* Ga2AlN2As [Cm]: r2SCAN v_t (polycrystal) 3.936 km s⁻¹, θ_D from elastic constants 538.2 K
* B7NP6 [No. 119]: PBEsol v_t (polycrystal) 6.828 km s⁻¹, θ_D from elastic constants 1017 K
* Ni7PtAl4 [No. 6]: EAM (force field) (remark: doubtful: it relaxed to a cell whose proportions differ from the given one's by over 8%) v_t (polycrystal) 2.024 km s⁻¹, θ_D from elastic constants 289.7 K
* Rb2KInI3Br [No. 6]: PBEsol v_t (polycrystal) 1.245 km s⁻¹, θ_D from elastic constants 118.3 K